First-principles data

formula & space group & method & result \\
\hline
Ti3AuN & #221 & DFT (PBEsol) & volume of the conventional unit cell 68.30 Å³; number of atoms in the cell 5; volume per atom 13.66 Å³ \\
MgCd2S3 & Imm2 & r2SCAN meta-GGA & volume of the conventional unit cell 293.1 Å³; number of atoms in the cell 12 \\
ordered Sc0.75In0.25N & #65 & SevenNet-l3i5 (machine-learned potential) & volume of the conventional unit cell (16 atoms) 191.2 Å³ \\
Sr(AsF6)2 & I-42d & r2SCAN meta-GGA & volume of the conventional unit cell (Z = 4) 1039 Å³ \\